When CaSnRuO6 (space group P-31c) is calculated with r2SCAN, the plasma frequency is 1.27 eV, the rms Fermi velocity is 1.34 ×10⁵ m/s, the resistivity times mean free path is 43.4 ×10⁻¹⁶ Ω m², the lowest plasma frequency is 1.14 eV, the highest plasma frequency is 1.33 eV and the resistivity times mean free path along best axis is 41.5 ×10⁻¹⁶ Ω m².

When N migration by the interstitial mechanism in SnO2 (space group P42/mnm) (rutile, charge +1, unpaired electrons: 2) is calculated with r2SCAN (remark: If the spin changes on the way, to 0 unpaired electrons, the barrier in r2SCAN could be as low as 1.06 eV; If the spin changes on the way, to 0 unpaired electrons, the barrier in HSE06 could be as low as 1.03 eV), the migration barrier (along [1 -1 0]) is 1.34 eV and the upper bound on the migration barrier (in all three dimensions) is 1.86 eV.

When a Ti_Hf-Si_Hf pair in monoclinic hafnium oxide is calculated with HSE06 (remark: Si_Hf–Ti_Hf(-4) may not be converged; some electrons of Si_Hf(-2) may be the host's own), the binding energy (positive if they attract) (Fermi level at the conduction band's bottom) is -0.36 eV.

We ran HSE06 + SOC on electrons in MgCN2 (space group P63/mmc) and found that its highest power factor over relaxation time (300 K) is 15 ×10¹⁰ W/(m K² s), its highest power factor over relaxation time (600 K) is 46 ×10¹⁰ W/(m K² s) and its highest power factor over relaxation time (900 K) is 84 ×10¹⁰ W/(m K² s).

When orthorhombic KPdUSe3 (space group Cmcm, orthorhombic) is calculated with HSE06, the calculated least direct gap is 0.96 eV.

We ran r2SCAN on a H_i-Ti_Si pair in β-silicon nitride (remark: some electrons of Ti_Si–H_i(-3) may be the host's own) and found that its transition level above valence band (-2/-3) is 4.78 eV.

When the (0 0 1) monoclinic AuAsTe surface (space group C2/m, monoclinic) (slab thickness = 6.6 Å) is calculated with r2SCAN+D3(BJ), the surface ionization energy is 4.80 eV.

We ran r2SCAN on recoil-free γ-ray resonance absorption by ruthenium-99 in orthorhombic Y6RuIr5 (space group Immm, orthorhombic) and found that its isomer shift against Ru metal (Ru) is -0.29 mm/s, its quadrupole coupling (Ru) is -0.07 mm/s, its field gradient Vzz (Ru) is -0.89 ×10²¹ V/m² and its field gradient's asymmetry (Ru) is 0.21.

When Br_Se in triclinic CuTiPSe5 (space group P-1, triclinic) (2i, frac. coords. 0.06 0.23 0.53, growth conditions minimizing the defect's E_form) is calculated with r2SCAN+rVV10 with HSE06 band edges, the formation energy with Fermi level in mid gap is 0.89 eV.

We ran r2SCAN on monoclinic Y4NSe2S (space group P2/m, monoclinic) and found that its shear modulus is 63.8 GPa, its Young's modulus is 157 GPa, its Poisson ratio is 0.23, its density is 5.57 g/cm³, its hydrostatic bulk modulus is 97.5 GPa and its universal anisotropy index is 0.49.

When amorphous Se0.6Si0.19In0.14As0.07 is calculated with r2SCAN with HSE06's shift (remark: a learned potential made the glass; this method failed a lab check: Tauc gap, between like materials), the calculated Tauc gap is 1.851 eV.

We ran Boltzmann equation in r2SCAN on rhombohedral Al6WO12 (space group R-3, rhombohedral) and found that its share of the lattice thermal conductivity that is tunnelling between modes at 300 K by the Boltzmann equation in r2SCAN is 15.99 %, its ratio of the best direction's lattice thermal conductivity to the worst's at 300 K by the Boltzmann equation in r2SCAN is 1.19, its lattice thermal conductivity in its worst direction at 300 K by the Boltzmann equation in r2SCAN is 6.03 W/(m K), its mean width of the phonons, as a share of their frequency, at 300 K by the Boltzmann equation in r2SCAN is 2.32 % and its mean lattice thermal conductivity in r2SCAN at 300 K is 6.41 W/(m K).

When In6GaBi2 (space group Amm2) is calculated with r2SCAN+rVV10, the volume is 27.5 Å³ per atom.

When Ca2Bi2O2S3 (space group C2/m) is calculated with HSE06 + SOC, the undoped Seebeck coefficient with scattering by density of states (900 K) is 415 μV/K.

We ran r2SCANh on tetragonal Hg2SnSiAs4 (space group I-4, tetragonal) and found that its volume is 26.0 Å³ per atom.

When hexagonal Ti4AgC2Sb (space group P-6m2, hexagonal) is calculated with PET-OMat-S (machine-learned potential), the lowest optical phonon at the zone centre (negative if imaginary) is 67.16 cm⁻¹.